Computed values

crystal & space group & functional & result \\
\hline
Hf2N2Te & P-3m1 & r2SCAN & volume of the conventional unit cell 81.65 Å³; number of formula units Z 1; volume per atom 16.33 Å³ \\
tetragonal AlCu$_2$Pt & #119 & EAM (force field) & volume of the conventional unit cell 105.2 Å³; number of atoms in the cell 8 \\
cubic InCuCs$_2$I$_6$ & #225 & PBE & volume of the conventional unit cell 1636 Å³; number of atoms in the cell 40 \\
beta-Mg$_3$As$_2$ & #164 & LDA & volume of the conventional unit cell 103.6 Å³; number of atoms in the cell 5; volume per atom 20.72 Å³ \\
orthorhombic RuN$_2$ & #58 & MACE-MPA-0 (machine-learned potential) & volume of the conventional unit cell (6 atoms) 56.35 Å³ \\
cubic Zn$_2$AuZr & #225 & r2SCAN & volume of the conventional unit cell (16 atoms) 262.9 Å³ \\
rhombohedral Ga$_3$AgTe$_5$ & #146 & r2SCAN+rVV10 & volume of the conventional unit cell (hexagonal axes, Z = 12) 3203 Å³ \\
Mn4SbTe4 & I-4 & r2SCAN & volume of the conventional unit cell (18 atoms) 567.7 Å³ \\
trigonal ordered Zr$_{0.5}$Ti$_{0.5}$C & #164 & r2SCAN+D3(BJ) & volume of the conventional unit cell 91.17 Å³; number of atoms in the cell 8 \\
rhombohedral Mn$_3$CaO$_6$ & #146 & HSE06 & volume of the conventional unit cell (hexagonal axes) 323.6 Å³; number of formula units Z 3; volume per atom 10.79 Å³ \\
KLaZrSnO6 & P-42c & r2SCAN & volume of the conventional unit cell 271.8 Å³; number of formula units Z 2 \\
Ba4Hf3Se10 & I4/mmm & r2SCAN & volume of the conventional unit cell 1006 Å³; number of formula units Z 2; volume per atom 29.59 Å³ \\
HfNb2N3 & P-3m1 & PET-OMAD-S (machine-learned potential) & volume of the conventional unit cell 64.53 Å³; number of atoms in the cell 6 \\
trigonal Al$_2$YGe$_2$ & #164 & rev-vdW-DF2 & volume of the conventional unit cell 105.6 Å³; number of formula units Z 1; volume per atom 21.12 Å³ \\
monoclinic W$_2$Cs$_2$O$_7$ & #14 & r2SCAN+U+rVV10 & volume of the conventional unit cell (22 atoms) 364.3 Å³ \\
Sc2MgAl & Fm-3m & r2SCAN & volume of the conventional unit cell 332.3 Å³; number of formula units Z 4; volume per atom 20.77 Å³ \\